Calculated properties

## ScGa₂Al₃N₆ in C2/m, #12
PET-MAD-S 1.6 (machine-learned potential) results
unit cell volume (Z = 2): 218.4 Å³

## Ba2La4Al3Ti2WO18 in P-3
HSE06 results
unit-cell volume: 355.5 Å³
number of formula units Z: 1
volume per atom: 11.85 Å³

## BaCuGa in P4/nmm
PBEsol results
remark: doubtful
cell volume: 153.9 Å³
number of atoms in the cell: 6

## Ta₂Ni₃Si in R-3m, #166
r²SCAN results
cell volume V (hexagonal axes, 18 atoms): 230.8 Å³